TaHfWMo in F-43m by LDA -> cell volume 264.0 Å³, number of atoms in the cell 16
tetragonal AlCuPtRh in P42/mmc, No. 131 by optPBE-vdW -> unit cell volume (8 atoms) 110.5 Å³
tetragonal CoFe10Zn in P4/mmm, No. 123 by r2SCAN -> volume of the conventional unit cell (Z = 1) 141.6 Å³
tetragonal AuCs5I4 in I4/mmm, No. 139 by PET-OMat-S (machine-learned potential) -> unit cell volume 1184 Å³, number of atoms in the cell 20, volume per atom 59.20 Å³
tetragonal CrIr5V4 in P4/mmm, No. 123 by r2SCAN -> cell volume (10 atoms) 135.3 Å³
SrIBr2 in C2/m by r²SCAN+rVV10 -> conventional cell volume 662.6 Å³, number of formula units Z 4
C49 zirconium disilicide by r2SCAN -> cell volume V (Z = 4) 200.8 Å³, volume per atom 16.73 Å³
Ti2GeO6 in C2 by PBEsol (remark: doubtful) -> unit cell volume (18 atoms) 307.5 Å³
rhombohedral BaCaHN in R-3m, No. 166 by r²SCAN+rVV10 -> unit-cell volume (hexagonal axes) 451.7 Å³, number of formula units Z 6
monoclinic Ca5O6Sr in C2/m, No. 12 by r2SCAN -> unit cell volume (24 atoms) 347.3 Å³, volume per atom 14.47 Å³
tetragonal La2RhSe in P4/mmm, No. 123 by r²SCAN+SOC -> unit cell volume 109.7 Å³, number of atoms in the cell 4, volume per atom 27.43 Å³
orthorhombic BeBrI in Cmmm, No. 65 by rev-vdW-DF2 -> unit-cell volume (12 atoms) 375.6 Å³, volume per atom 31.30 Å³
trigonal Pb3Se2Te in P-3m1, No. 164 by r²SCAN+rVV10 -> unit cell volume (Z = 1) 183.5 Å³
lithium niobate-type zinc metagermanate by MS-PBEl -> unit cell volume (hexagonal axes) 292.8 Å³, number of formula units Z 6
tetragonal Al3NiPt2 in P4/mmm, No. 123 by r2SCAN -> unit cell volume 81.24 Å³, number of formula units Z 1
C in Fd-3m by PBEsol -> cell volume V (8 atoms) 44.78 Å³, volume per atom 5.598 Å³
monoclinic Li2P3 in C2/m, No. 12 by r2SCAN -> cell volume V 345.8 Å³, number of formula units Z 4
NdPaO4 in P4/mmm by r2SCAN -> unit cell volume (Z = 2) 163.8 Å³, volume per atom 13.65 Å³
InHgB2C2 in P-3m1 by rVV10 -> unit cell volume 79.72 Å³, number of formula units Z 1, volume per atom 13.29 Å³
KTlRe2O8 in I-4 by r2SCAN -> unit cell volume (24 atoms) 423.1 Å³
orthorhombic C4NbW3 in Imm2, No. 44 by MACE-MPA-0 (machine-learned potential) -> unit-cell volume (Z = 2) 169.1 Å³, volume per atom 10.57 Å³
monoclinic CH7N7O4 in Pc, No. 7 by r²SCAN+D3(BJ)-ATM -> volume of the unit cell 342.2 Å³, number of atoms in the cell 38
ZnHg3Te4 in P-43m by BEEF-vdW -> unit cell volume (8 atoms) 289.2 Å³
orthorhombic B4Mn3 in Immm, No. 71 by MACE-MPA-0 (a learned potential that was trained on PBE), at its own relaxed structure and not DFT's -> unit cell volume (14 atoms) 105.6 Å³
monoclinic Mo11Ta5 in Pm, No. 6 by r2SCAN -> unit cell volume (Z = 1) 260.3 Å³, volume per atom 16.27 Å³
monoclinic C14H15N3O in P21, No. 4 by r²SCAN+rVV10 -> cell volume (66 atoms) 582.1 Å³
wolframite-type zinc tungstate by PBEsol -> conventional cell volume 131.6 Å³, number of atoms in the cell 12
W2MoSi6 in C222 by PBE -> unit cell volume 245.2 Å³, number of formula units Z 2, volume per atom 13.62 Å³
tetragonal Co3CuNi4 in P4mm, No. 99 by PET-OMat-S (machine-learned potential) -> unit-cell volume 87.34 Å³, number of formula units Z 1
orthorhombic Mn2O7Si2Sr in Cmcm, No. 63 by PBE+U -> conventional cell volume (Z = 4) 704.2 Å³, volume per atom 14.67 Å³
behierite (BO4Ta) by MACE-MPA-0 (machine-learned potential) -> cell volume V 216.8 Å³, number of formula units Z 4
orthorhombic MoPtRuW in Ama2, No. 40 by HSEsol+SOC -> cell volume V 234.8 Å³, number of formula units Z 4